Simulation summary

Mo$_2$Mg$_6$O$_9$ (space group P$\bar{3}$1m, no. 162) / r²SCAN+U / maximum local magnetic moment 1.72 Bohr magnetons / saturation magnetization 0.00 T / energetic preference for ferromagnetism over the lowest-lying alternative ordering -334 meV per magnetic atom
Co2Sb2O5 (space group Pnnm) / r²SCAN+U+rVV10 / maximum local magnetic moment 2.49 Bohr magnetons / saturation magnetization 0.00 T / energetic preference for ferromagnetism over the lowest-lying alternative ordering -25 meV per magnetic atom